First-principles data

r²SCAN predicts that MgSr2H6 (space group #164) (remark: doubtful) has a directionally averaged hole effective mass (harmonic mean) of 0.555 m_e.